Computed values

Boltzmann equation in PET-MAD, on a structure that the potential relaxed and DFT didn't run on rhombohedral Al₄ZnP₄S [No. 160], temperature: 300, grain: 20 finished: average lattice thermal conductivity at 300 K for a grain size of 20 nm (BTE, machine-learning potential) = 6.38 W m-1 K-1